Calculated properties

At the r²SCAN+D3(BJ) level, TiSe$_{2}$ (P6$_{3}$/mmc) shows a bulk modulus of 42 GPa.

According to DFT-r2SCAN, Al$_{2}$Ag$_{2}$Sr (P4/nmm) has a bulk modulus of 63 GPa.

At the DFT-r2SCAN level, Ca3Ga2As4 (Pnnm) shows a bulk modulus of 51 GPa.

At the DFT-r2SCAN level, Mg$_{3}$Ca$_{2}$Si$_{4}$ (C2/m) shows a bulk modulus of 58 GPa.

At the PET-MAD-S 1.6 (machine-learned potential) level, SnCu$_{2}$MgTe$_{4}$ (I-4) shows a bulk modulus of 45 GPa.

At the r²SCAN+rVV10 level, ScLaTe$_{6}$ (Pmmn) shows a bulk modulus of 44 GPa.

According to BEEF-vdW, GaAu$_{2}$Sc (Fm-3m) has a bulk modulus of 92 GPa.

According to DFT-r2SCAN, HfY$_{2}$N$_{3}$ (P-3m1) has a bulk modulus of 205 GPa.